At the rigid-ion Morse (force field) level, BaAl2ZrO6 [R32] shows a unit-cell volume (hexagonal axes) of 327.8 Å³ and a number of atoms in the cell of 30.
According to r2SCAN+SOC, Ca2AgAl7 [P4mm] has a cell volume V (Z = 1) of 206.0 Å³.
According to r2SCAN meta-GGA, chalcopyrite-type BeSiP2 has a conventional cell volume (Z = 4) of 267.0 Å³ and a volume per atom of 16.69 Å³.
According to r2SCAN meta-GGA, Cs2TiAs2O8 [Pnma] has a unit cell volume of 1037 Å³ and a number of formula units Z of 4.
According to PET-MAD-S 1.6 (machine-learned potential), gallium sesquiselenide [Cm] has a cell volume (20 atoms) of 557.6 Å³ and a volume per atom of 27.88 Å³.
At the r2SCAN meta-GGA level, CaNd2Os3Si9 [Cmmm] shows a cell volume (Z = 4) of 1132 Å³ and a volume per atom of 18.87 Å³.
At the PET-OMat-S (machine-learned potential) level, AlB2-type YB2 [P6/mmm] shows a volume of the conventional unit cell of 36.27 Å³ and a number of formula units Z of 1.
At the PET-OMat-S (machine-learned potential) level, CdAlAsSe [R3m] shows a unit cell volume (hexagonal axes) of 314.9 Å³, a number of formula units Z of 3 and a volume per atom of 26.24 Å³.